Formula; Space group; Functional; Result
TaWO4; Pmn21; PBEsol; "unit-cell volume 136.3 Å³; number of atoms in the cell 12"
Hf5TaGa4; P4/m; r2SCAN; "unit cell volume 186.5 Å³; number of atoms in the cell 10"
Mg5Sr; P6/mmm; HSE06; cell volume V (6 atoms) 168.6 Å³
SnSiO4; Cmmm; SevenNet-l3i5 (machine-learned potential); "cell volume 121.8 Å³; number of formula units Z 2"
gallium monophosphide; P-6m2; SevenNet-l3i5 (machine-learned potential); "volume of the conventional unit cell 34.55 Å³; number of atoms in the cell 2"
Zr4O4TeS3; Cm; r2SCAN+D3(BJ); unit cell volume (24 atoms) 407.9 Å³
InNO2Cl2; Imm2; rev-vdW-DF2; "cell volume 239.0 Å³; number of formula units Z 2"
Ga6N5P; R3; PBEsol; "unit cell volume (hexagonal axes) 454.0 Å³; number of atoms in the cell 36; volume per atom 12.61 Å³"
SnRb4S4; P-43m; revPBE; conventional cell volume (9 atoms) 343.2 Å³
HfGe3O8; Cmmm; PBE; "unit cell volume 258.7 Å³; number of atoms in the cell 24; volume per atom 10.78 Å³"
Li2Mg3As2S; P4/mmm; PET-OMAD-S (machine-learned potential); "volume of the conventional unit cell 141.7 Å³; number of formula units Z 1; volume per atom 17.71 Å³"
LiPaUSe4; Imma; r2SCAN+rVV10; unit-cell volume (Z = 4) 826.8 Å³